[r2SCAN+rVV10] KTaMo₂Se₆ (P6̄2m, hexagonal): cell volume = 250.8 Å³, number of formula units Z = 1
[r2SCAN+rVV10] SrPbSnF6 (P-1): conventional cell volume = 306.7 Å³, number of atoms in the cell = 18, volume per atom = 17.04 Å³
[r2SCANh] Tm₂W₃O₁₂ (Pba2, orthorhombic): conventional cell volume (Z = 4) = 1096 Å³
[DFT (PBEsol)] CaAg2GeF8 (Cmmm): conventional cell volume = 374.1 Å³, number of formula units Z = 2
[PET-OMAD-S (machine-learned potential)] HgCdZnSe₃ (Imm2, orthorhombic): conventional cell volume (12 atoms) = 315.5 Å³, volume per atom = 26.29 Å³
[BEEF-vdW] cobalt monoboride (Pnma, orthorhombic): unit cell volume (8 atoms) = 62.48 Å³
[DFT-LDA] CsRbSnI₄Br₂ (I4̄m2, tetragonal): volume of the conventional unit cell = 675.3 Å³, number of formula units Z = 2
[MACE-MPA-0 (machine-learned potential)] ordered Ga₀.₇₅Al₀.₂₅N (Pm, monoclinic): cell volume = 91.52 Å³, number of atoms in the cell = 8
[optB88-vdW] Hf₃Nb₃CoSb₂ (P6̄2m, hexagonal): unit cell volume (9 atoms) = 175.3 Å³
[DFT (PBEsol)] InLaAu2Zn2 (C2/m) (remark: doubtful: it relaxed to a cell whose proportions differ from the given one's by over 8%): volume of the conventional unit cell (12 atoms) = 244.0 Å³
[DFT (PBEsol)] magnesium dihydride (Pnma, orthorhombic): conventional cell volume = 97.42 Å³, number of atoms in the cell = 12, volume per atom = 8.119 Å³
[PET-OMat-S (machine-learned potential)] KAuCl2 (C2/m): volume of the unit cell = 319.6 Å³, number of atoms in the cell = 8
[HSE06+D3(BJ)] SrMnAs (P4/nmm) (remark: not the ground state; doubtful: it relaxed to a cell whose proportions differ from the given one's by over 8%): volume of the unit cell (6 atoms) = 136.4 Å³
[DFT-LDA] YZr₂Al₆ (P6/mmm, hexagonal): cell volume V (9 atoms) = 162.1 Å³
[r2SCAN meta-GGA] Mg₄Zn₃O₇ (I4/mmm, tetragonal): unit cell volume = 265.5 Å³, number of formula units Z = 2
[r2SCAN meta-GGA] Ti₅NbMn₄ (P4/mmm, tetragonal): unit cell volume = 144.2 Å³, number of formula units Z = 1, volume per atom = 14.42 Å³
[DFT (PBEsol)] Fe₄Pt₃Ag₂ (C2/m, monoclinic): volume of the conventional unit cell (18 atoms) = 250.9 Å³
[DFT (PBEsol)] Ti₈V (I4/mmm, tetragonal): conventional cell volume = 289.9 Å³, number of formula units Z = 2, volume per atom = 16.10 Å³
[MACE-MPA-0 (machine-learned potential)] RbKNaTaSe4 (I-4): volume of the unit cell (Z = 2) = 565.2 Å³
[r2SCAN meta-GGA] Ga₂AsSb (P3m1, trigonal): unit cell volume = 103.2 Å³, number of formula units Z = 1
[WC] Cs₂MgZnAg₂S₄ (C222, orthorhombic): cell volume V = 513.4 Å³, number of formula units Z = 2
[DFT (PBEsol)] ordered In₀.₅Ga₀.₅Sb (Pmm2, orthorhombic): unit cell volume (4 atoms) = 100.0 Å³, volume per atom = 25.00 Å³
[HSE06 hybrid DFT] Zr₄CoNi (I422, tetragonal): unit-cell volume = 218.4 Å³, number of formula units Z = 2
[vdW-DF] Ca₂ZrTiO₆ (Fm3̄m, cubic): cell volume V = 528.8 Å³, number of atoms in the cell = 40
[r2SCAN meta-GGA] Rb₂Cd₂F₄BrCl (I4mm, tetragonal): cell volume V (Z = 2) = 472.9 Å³
[HSE12] ErCoAg (Imma, orthorhombic) (remark: doubtful): unit cell volume (Z = 4) = 239.2 Å³
[rVV10] NbSe₃S₈ (C2, monoclinic): volume of the unit cell = 549.4 Å³, number of atoms in the cell = 24
[MACE-MPA-0 (machine-learned potential)] ScTaO4 (P-4m2): unit cell volume = 64.59 Å³, number of atoms in the cell = 6
[r2SCAN+U+rVV10] K₂MgMnBr₆ (P2₁/c, monoclinic): volume of the conventional unit cell = 567.2 Å³, number of formula units Z = 2
[MACE-MPA-0+D3(BJ) (machine-learned potential)] Sc₃BiSe₄Cl₄ (Cm, monoclinic): unit cell volume = 628.5 Å³, number of atoms in the cell = 24
[r2SCAN meta-GGA] Li₈HfO₆ (R3̄, rhombohedral): volume of the conventional unit cell (hexagonal axes, 45 atoms) = 393.8 Å³
[HSE06 hybrid DFT] Y4SnAsS2 (P2/m): volume of the conventional unit cell = 193.6 Å³, number of atoms in the cell = 8